Computed values

At the PET-OMat-S (machine-learned potential) level, SnAuAg₂ (space group Pmmn, orthorhombic) shows a unit cell volume of 155.7 Å³ and a number of formula units Z of 2.
According to DFT (LDA), CuPtRhTi (space group Pmmm, orthorhombic) has a unit cell volume of 53.19 Å³ and a number of formula units Z of 1.
At the DFT-r2SCAN level, Zn₄Au₄Pt (space group I4/mmm, tetragonal) shows a unit cell volume (Z = 2) of 282.4 Å³.
According to HISS, Bi₂SnTi₆ (space group P6̄2m, hexagonal) has a unit cell volume of 173.7 Å³ and a number of atoms in the cell of 9.